Calculated properties

compound & space group & theory & remark & net magnetic moment per formula unit [μB] \\
\hline
NaOsSn4 & I4/mcm & r2SCAN & - & 0.00 \\
orthorhombic Ta₄Se₉ (tantalum selenide) & Cmcm, No. 63 & r²SCAN+rVV10 & - & 0.00 \\
monoclinic TaMnSe₅ (tantalum manganese selenide) & P2₁/m, No. 11 & LDA & not the ground state & 3.64 \\
V2AlB6 & R-3m & r2SCAN & - & 0.00 \\
MnFePtNi9 & Amm2 & PBEsol & another spin order may be lower & 11.93 \\
rhombohedral ThUO₄ (thorium uranium oxide) & R-3m, No. 166 & r²SCAN+U & - & 2.00 \\
cubic Co-Cu-Al compound Co₂CuAl & Fm-3m, No. 225 & WC & another spin order may be lower & 1.19 \\
monoclinic ZnScO₂ (zinc scandium oxide) & P2₁/c, No. 14 & r2SCAN & - & 0.00 \\